First-principles data

## Bi2FePdO6 [Pc]
r²SCAN+U+rVV10 results
net moment: 0.0 μB per atom

## Sc4SiS2 [Pnma], no spin
DFT-r2SCAN results
energy of formation: -1.5 eV per atom